Computed values

Crystal; Symmetry; System; Method; Remark; Result
MgHfCu2; Fm-3m; -; DFT (r2SCAN); -; "d_NN(Hf–Cu) 2.73 Å; d_NN(Mg–Cu) 2.73 Å"
Hf3TiO8; I-42m; aluminum incorporated on the titanium sublattice (AlTi); r2SCAN with HSE06 band edges; further charges may be stable; "(+/3+) level relative to the valence band maximum 0.89 eV; (+/3+) level's depth below the conduction band minimum 4.27 eV; (−/+) level relative to the valence band maximum 0.92 eV; (−/+) level's depth below the conduction band minimum 4.24 eV"
Sc3ZrSi8; Pmm2; -; DFT (r2SCAN); metallic, and in good metals electrons carry most of the heat; "Pugh's ratio B/G 1.24; v_l 7.50 km/s; shear wave velocity 4.68 km/s; average acoustic velocity 5.15 km/s; Debye temperature 599 K; minimum lattice thermal conductivity κ_min 1.4 W/m-K"
BaBi2F12; P-1; -; SevenNet-l3i5+D3(BJ) (machine-learned potential); -; mean atomic volume 15.9 Å3/atom
ScMgIrPt; P4mm; -; DFT (r2SCAN); -; "density of states at the Fermi energy including spin-orbit interaction 0.18 per eV per atom; E_coh with spin-orbit coupling 5.27 eV atom⁻¹"
GdCrBr6; C2; -; r2SCAN+U+rVV10; -; mean atomic volume 30.7 Å3/atom
Cd2HgZnTe4; P3m1; -; DFT-PBEsol; -; lowest optical-branch frequency at the BZ center (negative for an imaginary mode) 19.57 cm-1
Au4Cu3Hg; I4/mmm; on the lattice of Au4Cu3Zn; hybrid DFT (HSE06); -; DOS within ~0.2 eV of E_F 0.238 states/eV per atom
Ta2NiSe7; C2/m; -; HSE06+SOC; -; "intrinsic Seebeck coefficient along the direction of highest electrical conductivity at 300 K -22 uV/K; intrinsic Seebeck coefficient along the direction of highest electrical conductivity at 600 K -26 uV/K; intrinsic Seebeck coefficient along the direction of highest electrical conductivity at 900 K -28 uV/K; zero-doping Seebeck coefficient at 300 K in the second most conductive principal direction 24 uV/K; zero-doping Seebeck coefficient at 600 K in the second most conductive principal direction 51 uV/K; zero-doping Seebeck coefficient at 900 K in the second most conductive principal direction 78 uV/K"
P6/mmm SrPd5(10-10)/R-3m KLuS2(10-14); -; -; r2SCAN+rVV10; -; "shortest nearest-neighbour distance across the interface 2.28 Å; interface dipole 1.50 eV"
Y6Al2SiS14; P3; calculated at 600 K; DFT (r2SCAN); -; "κ_L along a in a single 100 nm grain 0.89 W/m-K; lattice thermal conductivity along the b axis within a single 100 nm grain 0.89 W/m-K; lattice thermal conductivity κ_L of an individual 100 nm crystallite along the c axis 0.94 W/m-K"
TmCu4Ag; F-43m; -; DFT (r2SCAN); -; "V_zz at the Tm nucleus 0.00 ×10²¹ V/m²; V_zz at the Cu nucleus -4.07 ×10²¹ V/m²; η_Q(Cu) 0.00; size of the Cu NMR quadrupolar coupling C_Q 21.6 MHz; highest ν_NQR(Cu) 10.8 MHz; V_zz at the Ag nucleus 0.00 ×10²¹ V/m²"
scheelite-type YVO4; I41/a; at 600 K; DFT (r2SCAN); -; "50% thermal conductivity accumulation frequency 93 cm-1; 90% thermal conductivity accumulation frequency 293 cm-1"
Ba4Co4Si3Ge; I4mm; -; SevenNet-l3i5 (machine-learned potential); doubtful: it relaxed to a cell whose proportions differ from the given one's by over 8%; bulk modulus 38 GPa
La2BiH3; C2/m; -; DFT (r2SCAN); -; "hole effective mass at 11 degrees from the crystallographic a direction 0.41 m₀; valence-band hole effective mass at an angle of 11° to the reciprocal axis c* 0.69 m₀; hole effective mass along the b axis 0.80 m₀"
HoCrO3; Pnma; at 600 K; r2SCAN+U; -; "lattice thermal conductivity (k_L) 4.4 W/m-K; κ_L (isotopically pure) 4.4 W/m-K; polycrystalline lattice thermal conductivity (100 nm grain size) 3.1 W/m-K; lattice thermal diffusivity 1.2 mm²/s; C_V/V 3.55 MJ/(m³ K); heat-capacity-weighted anharmonic phonon linewidth as a percentage of frequency 3.2"